Q: What does DFT-r2SCAN give for barium diazide (space group P2₁/m)?
A: The Bader volume averaged over Ba sites is 25.0 Å^3 and the Bader volume averaged over N sites is 14.5 Å^3.

Q: What does DFT-r2SCAN give for Ba2InAl (space group Amm2)?
A: The mean Bader charge on barium atoms is 1.09 e, the mean Bader charge on indium atoms is -1.30 e and the mean Bader charge on aluminum atoms is -0.88 e.